## HfRh (#123), on the lattice of TiRh
GGA-PBEsol results
density of states within about 0.2 eV of the Fermi energy: 0.816 states/eV per atom
mean Fermi speed: 5.370 10⁵ m/s
GH: 68.65 GPa
Young's modulus (Voigt–Reuss–Hill average): 193.3 GPa
second-order elastic constant C11: 416.6 GPa
second-order elastic constant C12: 282.6 GPa

## GaAl3As4 (P-43m), Fe on Ga's site
r2SCAN with HSE06 band edges results
unpaired-electron count n_unp at a net charge of 0: 5
unpaired-electron count n_unp at a net charge of -1: 4

## AgInSn (#186)
DFT-LDA results
ΔEf: 0.1 eV atom⁻¹

## Ti3Sn (#223)
r²SCAN results
volume-normalised absorption cross-section of a small spherical particle in water over 400–700 nm: 15 μm²/μm³
volume-normalised absorption cross-section of a small spherical particle in water over 700–1350 nm: 4.7 μm²/μm³

## Cu (111) bonded to CdF2 (111) (fluorite structure)
r2SCAN+rVV10 with HSE06 band edges results
n-type Schottky barrier: 0.68 eV

## PbFeP2O7 (P21/c)
r2SCAN+U results
EFG tensor eigenvalue Vzz for Pb: -11.0 ×10²¹ V/m²
asymmetry parameter η of the Pb EFG tensor: 0.71
EFG tensor eigenvalue Vzz for Fe: 13.4 ×10²¹ V/m²
asymmetry parameter η of the Fe EFG tensor: 0.64

## RhF3 (#167), p-type transport
HSE06 with spin–orbit coupling results
thermoelectric power (TEP) at 900 K with doping of 1e+18 per cubic centimetre: 882 uV/K
thermoelectric power (TEP) at 900 K with doping of 1e+19 per cubic centimetre: 684 uV/K
thermoelectric power (TEP) at 900 K with doping of 1e+20 per cubic centimetre: 486 uV/K
thermoelectric power (TEP) at 900 K with doping of 1e+21 per cubic centimetre: 288 uV/K

## Nb6SnAs (F4132)
linear response in r2SCAN results
electron-phonon coupling parameter λel-ph: 0.96

## CaPt2Ge (#63)
r²SCAN results
product of resistivity and electron mean free path along the least favourable axis: 50.6 ×10⁻¹⁶ Ω m²

## tetragonal AlInP2 (100) [zincblende (110)] on top of tetragonal CuInSe2 (110)
r2SCAN+rVV10 with dielectric-dependent hybrid r2SCAN band edges results
remark: not checked against measurements
valence-band offset (film minus the substrate): -0.46 eV
conduction-band offset (film minus the substrate): 1.13 eV

## Y0.8Ta0.2O1.7/4H-SiC interface
dielectric-dependent PBE0 results
remark: a learned potential made the glass
calculated dielectric film band gap (Eg): 5.838 eV

## Nb4N5 (#87), -0.8% biaxial strain in the (001) plane
HSEsol results
calculated bandgap energy: 0.0 eV

## La6MgCo3 (#36)
r²SCAN results
ΔEf: 0.0 eV atom⁻¹

## Y2Mg3Ni2 (#12)
r²SCAN results
average Y Bader charge: 1.45 e
average Mg Bader charge: 0.72 e
average Ni Bader charge: -2.53 e

## Mg2SnGeP4 (#82), p-type transport
r2SCAN with spin–orbit coupling results
maximum power factor divided by relaxation time at room temperature: 16 ×10¹⁰ W/(m K² s)
maximum power factor divided by relaxation time at 600 K: 46 ×10¹⁰ W/(m K² s)
maximum power factor divided by relaxation time at 900 K: 70 ×10¹⁰ W/(m K² s)

## Ca6AgIn2 (#164)
r²SCAN results
EFG tensor eigenvalue Vzz for Ag: 6.81 ×10²¹ V/m²
asymmetry parameter η of the Ag EFG tensor: 0.00